When Ba2Pd6BP (R-3m) is calculated with r2SCAN, the enthalpy of formation is -0.6 eV atom⁻¹. When MgTaRh2 (I4/mmm) is calculated with OFR2, the enthalpy of formation is -0.6 eV atom⁻¹. When ZrTi2Ru3 (P4/mmm) is calculated with r2SCAN+SOC, the enthalpy of formation is -0.8 eV atom⁻¹. When Hf5C4P (Immm) is calculated with PBEsol, the enthalpy of formation is -1.0 eV atom⁻¹. When Ti8OsCu2Te (P3m1) is calculated with HSE06+D3, the enthalpy of formation is -0.2 eV atom⁻¹. We ran r2SCAN on Cu2PtRe3N6 (P-62m) and found that its enthalpy of formation is -0.1 eV atom⁻¹. We ran SOGGA11 on WMo5Al2 (P-4m2) and found that its enthalpy of formation is -0.2 eV atom⁻¹. We ran SevenNet-0 (machine-learned potential) on Sr2Ti2P2OF2 (I4/mmm) and found that its enthalpy of formation is -2.4 eV atom⁻¹. We ran r2SCAN on cubic Na3SbSe4 (I-43m) and found that its enthalpy of formation is -0.9 eV atom⁻¹. We ran HSE06 on KAlSeTe (I212121) and found that its enthalpy of formation is -1.1 eV atom⁻¹. We ran optB86b-vdW on monazite lanthanum(III) phosphate and found that its enthalpy of formation is -3.2 eV atom⁻¹. Experiment gives it a formation enthalpy of -1912.5 kJ/mol (monoclinic, 298 K). We ran r2SCAN on Ba3Pd4Al2 (C2/m) and found that its enthalpy of formation is -0.7 eV atom⁻¹.